At the DFT (r2SCAN) level, indium disilicate in P2$_{1}$/m, No. 11 shows a volume of the unit cell (Z = 2) of 259.5 Å³ and a volume per atom of 11.80 Å³.